Task: estimate the DFT (r2SCAN) result for Y4Ba3O9 (No. 155).
Answer: average electron effective mass 1.10 mₑ